Computed values

r²SCAN run on Ag2Cu2O3 (I41/amd, No. 141) finished: magnetic moment per formula unit = 0.00 μB